Reported measurements

Researchers measured Ag and found that its Sommerfeld coefficient is 0.64 mJ/(mol K²).
Researchers measured LaPt3Si and found that its Sommerfeld coefficient is 9 mJ/(mol K²).
Researchers measured UNiCu4 (approximate value) and found that its Sommerfeld coefficient is 45 mJ/(mol K²).
Researchers measured SrPt2Sb2 (polycrystal, arc-melted; structure differs from tetragonal CaBe2Ge2 type) and found that its Sommerfeld coefficient is 9.2 mJ/(mol K²).
Researchers measured CaOs4P12 (Im-3, filled skutterudite) and found that its Sommerfeld coefficient is 21 mJ/(mol K²).
When TiBe2 is measured, the Sommerfeld coefficient is 56 mJ/(mol K²).
When Mo4O11 (γ) is measured, the Sommerfeld coefficient is 2.6 mJ/(mol K²).
When U (α, orthorhombic) is measured, the Sommerfeld coefficient is 11 mJ/(mol K²).
Researchers measured PuCoGa5 (normal state) and found that its Sommerfeld coefficient is 77 mJ/(mol K²).
Researchers measured Ti (P63/mmc, α (hcp)) and found that its Sommerfeld coefficient is 3.5 mJ/(mol K²).
Researchers measured UGaPt (P-62m, Fe2P type) and found that its Sommerfeld coefficient is 72 mJ/(mol K²).
Researchers measured Nb0.3Mo0.7 (Im-3m, bcc) and found that its Sommerfeld coefficient is 1.5 mJ/(mol K²).
When UCd11 (extrapolated from above TN) is measured, the Sommerfeld coefficient is 840 mJ/(mol K²).
Researchers measured Ti0.2Ta0.8S2 (linear fit; points deviate upward at low T) and found that its Sommerfeld coefficient is 1.4 mJ/(mol K²).
When Mn (I-43m, α) is measured, the Sommerfeld coefficient is 14 mJ/(mol K²).
When UAl2 is measured, the Sommerfeld coefficient is 140 mJ/(mol K²).
Researchers measured UBe13 and found that its Sommerfeld coefficient is 750 mJ/(mol K²).
Researchers measured Pb (normal state) and found that its Sommerfeld coefficient is 3 mJ/(mol K²).
Researchers measured BaIrO3 (3C) and found that its Sommerfeld coefficient is 6.8 mJ/(mol K²).
Researchers measured Au (rough value) and found that its Sommerfeld coefficient is 0.67 mJ/(mol K²).
When UBe13 (unannealed, low-temperature value) is measured, the Sommerfeld coefficient is 1100 mJ/(mol K²).
When Ni (from heat capacity below 5 K) is measured, the Sommerfeld coefficient is 7.3 mJ/(mol K²).
Researchers measured Ti0.6563Nb0.3437 (Im-3m, bcc, beta-annealed and quenched) and found that its Sommerfeld coefficient is 11 mJ/(mol K²).
When LaSn3 (Pm-3m, AuCu3 type) is measured, the Sommerfeld coefficient is 11 mJ/(mol K²).
Researchers measured CeSi2 (I41/amd, alpha-ThSi2 type) and found that its Sommerfeld coefficient is 104 mJ/(mol K²).
Researchers measured Nb0.056Mo0.209Re0.294Ru0.344Rh0.097 (P63/mmc, hcp) and found that its Sommerfeld coefficient is 3.3 mJ/(mol K²).
Researchers measured PbMo6Se8 (R-3, Chevrel phase) and found that its Sommerfeld coefficient is 28 mJ/(mol K²).
Researchers measured CePtSi2 (1.25 K) and found that its Sommerfeld coefficient is 1700 mJ/(mol K²).
Researchers measured PuP and found that its Sommerfeld coefficient is 3 mJ/(mol K²).
Researchers measured URu2Si2 (I4/mmm, ThCr2Si2 type) and found that its Sommerfeld coefficient is 65 mJ/(mol K²).
Researchers measured Ti0.1Nb0.9 and found that its Sommerfeld coefficient is 10 mJ/(mol K²).
Researchers measured Ti0.61Nb0.39 (normal state) and found that its Sommerfeld coefficient is 9.5 mJ/(mol K²).